intermetallic MnAuNiAl in No. 47 by DFT (PBEsol) (remark: not the ground state) → unit cell volume 53.38 Å³, number of formula units Z 1
zirconium nitride Zr$_3$N$_4$ in No. 12 by DFT (PBE) → unit cell volume (14 atoms) 215.5 Å³